Simulation summary

MnU2O6 (space group Immm) by HSE06 → unit cell volume (Z = 2) 221.4 Å³
YBi3Cl12 (space group Im-3m) by LDA → unit cell volume (32 atoms) 1200 Å³
Na5GaGe2 (space group P21/m) by r²SCAN → unit cell volume 420.5 Å³, number of formula units Z 2, volume per atom 26.28 Å³
cassiterite (SnO2) by GGA-PBEsol → unit cell volume (Z = 2) 76.50 Å³